{"formula": "Ba2ZrPbO6", "sg": "P4/mmm", "xc": "LDA", "conventional cell volume [Å³]": 148.2, "number of atoms in the cell": 10}
{"formula": "HfTiCSi", "sg": "Pm", "xc": "PBEsol", "conventional cell volume [Å³]": 111.2, "number of atoms in the cell": 8}
{"formula": "Ni2Sb2Se5", "sg": "P3m1", "xc": "r2SCAN+rVV10", "conventional cell volume [Å³]": 1580, "number of formula units Z": 8}
{"formula": "Fe6SiGe", "sg": "P4/mmm", "xc": "MS2", "remark": "doubtful: the cells may be in different spin or electronic states, so their differences needn't come from the stated change", "conventional cell volume [Å³]": 86.72, "number of formula units Z": 1}
{"formula": "Mg3ZnO4", "sg": "Pm-3m", "xc": "PBEsol", "conventional cell volume [Å³]": 76.38, "number of formula units Z": 1, "volume per atom [Å³]": 9.548}
{"formula": "PdSi2", "sg": "Fm-3m", "xc": "PET-MAD-S 1.6 (machine-learned potential)", "conventional cell volume (12 atoms) [Å³]": 191.7, "volume per atom [Å³]": 15.98}
{"formula": "GaPSe4", "sg": "P-42c", "xc": "r2SCAN+D3(BJ)", "conventional cell volume (Z = 2) [Å³]": 330.9}
{"formula": "La5YC3Se3", "sg": "Cm", "xc": "r2SCAN", "conventional cell volume (Z = 2) [Å³]": 579.0, "volume per atom [Å³]": 24.12}
{"formula": "InAl2P3", "sg": "Cm", "xc": "PBEsol", "conventional cell volume (Z = 4) [Å³]": 526.8}
{"formula": "RbAsF6", "sg": "R-3", "xc": "PET-OMAD-S (machine-learned potential)", "conventional cell volume (hexagonal axes, Z = 3) [Å³]": 382.6}
{"formula": "SiGe", "sg": "P-6m2", "xc": "LDA", "conventional cell volume [Å³]": 83.39, "number of formula units Z": 2}
{"formula": "Nb2WB6", "sg": "R-3m", "xc": "SCAN+rVV10", "conventional cell volume (hexagonal axes) [Å³]": 242.8, "number of formula units Z": 3, "volume per atom [Å³]": 8.993}